First-principles data

| Compound | Space group | Method | Remark | Result |
|---|---|---|---|---|
| MnCoNiIn | F-43m | LDA | - | unit cell volume (16 atoms) 201.5 Å³; volume per atom 12.59 Å³ |
| NaNi4(PO4)3 | Pnnm | r2SCAN+U | - | unit cell volume (Z = 4) 931.2 Å³; volume per atom 11.64 Å³ |
| MgSe2 | Pnnm | PBEsol | - | unit cell volume 136.7 Å³; number of formula units Z 2 |
| Ca2IrO4 | I4/mmm | LDA | - | unit cell volume (Z = 2) 172.6 Å³; volume per atom 12.33 Å³ |
| Cs3InH6 | C2/m | r2SCAN | - | unit cell volume (Z = 4) 880.8 Å³; volume per atom 22.02 Å³ |
| V5FeNi2 | P-4m2 | r2SCAN | - | unit cell volume (8 atoms) 98.08 Å³ |
| Ti63Bi | Fmm2 | PBEsol | - | unit cell volume 4311 Å³; number of formula units Z 4; volume per atom 16.84 Å³ |
| BeIn2O4 | Pnma | r2SCAN | - | unit cell volume 317.8 Å³; number of atoms in the cell 28; volume per atom 11.35 Å³ |
| Sr2CuO2(CO3) | I-42m | r2SCAN+U | - | unit cell volume 460.1 Å³; number of formula units Z 4 |
| ScHfN | P3m1 | PET-OMAD-S (machine-learned potential) | - | unit cell volume (3 atoms) 45.73 Å³ |
| K6CdO4 | P63mc | r2SCAN | - | unit cell volume (Z = 2) 429.7 Å³ |
| BaPdS2 | Cmcm | SevenNet-0+D3(BJ) (machine-learned potential) | - | unit cell volume (16 atoms) 393.8 Å³; volume per atom 24.62 Å³ |
| Ce2Co2Si5Ge | Amm2 | HSE06 | - | unit cell volume 316.3 Å³; number of formula units Z 2 |
| Y5S6 | C2/m | PBEsol | - | unit cell volume (Z = 2) 483.5 Å³; volume per atom 21.98 Å³ |
| Ga2AlAsSe3 | Cm | PBEsol | - | unit cell volume 336.8 Å³; number of atoms in the cell 14 |
| Co4Ir5 | Immm | r2SCAN | - | unit cell volume (18 atoms) 231.7 Å³ |
| CrAu2 | P63/mmc | r2SCAN | not the ground state | unit cell volume (6 atoms) 104.0 Å³ |
| Cu3CrF12 | R-3c | r2SCAN+U | - | unit cell volume (hexagonal axes) 1073 Å³; number of atoms in the cell 96; volume per atom 11.18 Å³ |
| LuInScAlO6 | R3 | PBEsol | - | unit cell volume (hexagonal axes) 344.0 Å³; number of atoms in the cell 30; volume per atom 11.47 Å³ |
| Li2TlGaSe4 | I-42m | HSE06 | - | unit cell volume (16 atoms) 400.3 Å³; volume per atom 25.02 Å³ |
| ScCu4Al | F-43m | r2SCAN | - | unit cell volume 327.4 Å³; number of formula units Z 4 |
| Zr2RhCu | Fm-3m | r2SCAN | - | unit cell volume 280.6 Å³; number of atoms in the cell 16 |
| V4Ni3 | P6/mmm | HISS+SOC | - | unit cell volume 81.54 Å³; number of atoms in the cell 7 |
| BaSrHfTiO6 | F-43m | PET-OMAD-S (machine-learned potential) | - | unit cell volume 522.5 Å³; number of formula units Z 4 |